First-principles data

Y2V2Ge2C [I4/mmm] by r2SCAN -> compression modulus 108 GPa
cubic Zr₃Al₃C [Fd3̄m] by r2SCAN -> compression modulus 135 GPa
tetragonal Ga₂AlPAs₂ [I4̄m2] by GFN1-xTB (tight binding) -> compression modulus 62 GPa
orthorhombic TaWSi [Pnma] by r2SCAN -> compression modulus 253 GPa
InNbCl3 [R-3] by r2SCAN+rVV10 -> compression modulus 22 GPa
monoclinic MgMn₅Se₆ [C2/m] by r2SCAN -> compression modulus 71 GPa
orthorhombic Mg₂ZnGa₅ [Pbam] by r2SCAN -> compression modulus 61 GPa
monoclinic LaSiP₃ [P2₁/c] by r2SCAN -> compression modulus 63 GPa
orthorhombic Zr₂Cu₂Ga₃ [Cmcm] by r2SCAN -> compression modulus 130 GPa
tetragonal Mn₆Sn₂CN [P4/mmm] by r2SCAN -> compression modulus 99 GPa
rhombohedral CaMg₂WO₆ [R3] by r2SCAN -> compression modulus 134 GPa
rhombohedral Ba₇Ti₂Ta₄O₂₁ [R3̄m] by r2SCAN -> compression modulus 129 GPa
orthorhombic gold(II) sulfate [Pbca] by r2SCAN+rVV10 -> compression modulus 25 GPa
YNi2Zn4 [P42/mnm] by r2SCAN -> compression modulus 114 GPa
Ti7TaC8 [Fm-3m] by r2SCAN -> compression modulus 273 GPa
tetragonal ScNb₄C₄ [I4/m] by r2SCAN -> compression modulus 225 GPa
Sr2CoN [P4/mmm] by r2SCAN+rVV10 -> compression modulus 56 GPa
monoclinic AgAuP₃ [C2/m] by r2SCAN -> compression modulus 81 GPa
cubic ScPtPdIn [F4̄3m] by MACE-MPA-0 (machine-learned potential) -> compression modulus 120 GPa
orthorhombic LaPt₅Ga₂ [Immm] by r2SCAN -> compression modulus 169 GPa
tetragonal ThOPo [P4/nmm] by rVV10 -> compression modulus 45 GPa
triclinic Ag₂CrF₆ [P1̄] by r2SCAN+U -> compression modulus 38 GPa
tetragonal Rh₄CuIn₃ [P4/mmm] by r2SCAN -> compression modulus 178 GPa
rhombohedral Ga₃AlBAs₅ [R3m] by PET-MAD-S 1.6 (machine-learned potential) -> compression modulus 73 GPa
trigonal CuAu₂TaTe₄ [P3₁] by r2SCAN -> compression modulus 31 GPa
β-Zr₂N₂S by r2SCAN -> compression modulus 171 GPa
trigonal rubidium hexafluoroplumbate [P3̄m1] by r2SCAN -> compression modulus 28 GPa
monoclinic LuAu₃O₆ [C2/m] by r2SCAN -> compression modulus 108 GPa
tetragonal La₄O₃ [I4/mmm] by MACE-MPA-0 (machine-learned potential) -> compression modulus 109 GPa
AgAl2B6 [P6/mmm] by PET-OMat-S (machine-learned potential) -> compression modulus 201 GPa
hexagonal Ti₄InSnC₂ [P6̄m2] by PBEsol -> compression modulus 143 GPa
tetragonal Pd₄Pt₄Bi [I4/mmm] by r2SCAN -> compression modulus 196 GPa